r2SCAN+rVV10 predicts that orthorhombic Mg1 O4 Sn3 (space group Amm2, No. 38) has a lowest ω_opt(Γ) (< 0 if imaginary) of 84.78 cm-1.
GGA-PBEsol gives hexagonal Al1 Mg1 Ni2 (space group P6_3/mmc, No. 194) a lowest ω_opt(Γ) (< 0 if imaginary) of 109.2 cm-1, a basal-plane ρe-ph at 300 K of 8.667 uOhm cm, a ρph(300 K) along c of 12.25 uOhm cm, an electron-phonon coupling constant λ of 0.313 and an electron MFP at 300 K of 10.22 nm.
GGA-PBEsol predicts that trigonal C4 Hf1 Nb1 Si2 (space group P3m1, No. 156) (-1.5% biaxial strain in the (0001) plane) has a lowest ω_opt(Γ) (< 0 if imaginary) of 28.99 cm-1.
GGA-PBEsol predicts that tetragonal Al1 Ca1 Ir2 Nb1 (space group I-4m2, No. 119) has a lowest ω_opt(Γ) (< 0 if imaginary) of 119.2 cm-1, a basal-plane ρe-ph at 300 K of 51.07 uOhm cm, a ρph(300 K) along c of 43.73 uOhm cm, an electron-phonon coupling constant λ of 0.493 and an electron MFP at 300 K of 3.462 nm.
GGA-PBEsol gives WMoRuCu (space group Pmm2) a lowest ω_opt(Γ) (< 0 if imaginary) of 91.67 cm-1, an electron-phonon coupling constant λ of 0.707 and an electron MFP at 300 K of 3.732 nm.
PET-OMat-S (machine-learned potential) gives rhombohedral Ag2 Cl6 Na1 Tl1 (space group R3, No. 146) a lowest ω_opt(Γ) (< 0 if imaginary) of 26.53 cm-1.
GGA-PBEsol gives monoclinic PbZrO3 (PZO) (space group P2_1/m, No. 11) (at 12 GPa) a lowest ω_opt(Γ) (< 0 if imaginary) of 61.46 cm-1, a ⟨ε∞⟩ of 6.777 and an orientationally averaged refractive index in the long-wavelength limit of 2.603. When PbZrO3 (Pbam) at ambient pressure is measured, the electronic permittivity is 4.8 and the refractive index is 2.2 (at 589 nm, greatest principal value).
SevenNet-l3i5 (machine-learned potential) predicts that orthorhombic Ag5 Co1 (space group Cmmm, No. 65) (remark: not the ground state) has a lowest ω_opt(Γ) (< 0 if imaginary) of 96.67 cm-1.
HSE gives tetragonal Ba1 Cu2 Mg2 (space group I4/mmm, No. 139) (-1.5% uniaxial strain along [001]) a lowest ω_opt(Γ) (< 0 if imaginary) of 85.97 cm-1.
GGA-PBEsol predicts that tetragonal Hf1 Ni6 Sb1 (space group P4/mmm, No. 123) has a lowest ω_opt(Γ) (< 0 if imaginary) of 114.3 cm-1, a basal-plane ρe-ph at 300 K of 24.49 uOhm cm, a ρph(300 K) along c of 48.50 uOhm cm, an electron-phonon coupling constant λ of 0.170 and an electron MFP at 300 K of 8.944 nm.
r²SCAN gives TaCo5 (space group Cmmm) (on the lattice of TaRh5) a lowest ω_opt(Γ) (< 0 if imaginary) of 82.28 cm-1.
rVV10 predicts that trigonal Hf1 S1 Se1 (space group P3m1, No. 156) has a lowest ω_opt(Γ) (< 0 if imaginary) of 18.66 cm-1.
PET-OMat-S (machine-learned potential) gives hexagonal Al1 P2 (space group P6/mmm, No. 191) a lowest ω_opt(Γ) (< 0 if imaginary) of -200.4 cm-1.
GFN1-xTB (tight binding) predicts that orthorhombic C4 Si3 W1 (space group Amm2, No. 38) (-4.5% biaxial strain in the (001) plane) has a lowest ω_opt(Γ) (< 0 if imaginary) of 122.9 cm-1.
PET-OMAD-S (machine-learned potential) predicts that hexagonal Ge1 Ru2 (space group P-62m, No. 189) has a lowest ω_opt(Γ) (< 0 if imaginary) of 69.68 cm-1.
PET-OMAD-S (machine-learned potential) predicts that NbMo15 (space group Pm-3m) has a lowest ω_opt(Γ) (< 0 if imaginary) of 144.6 cm-1.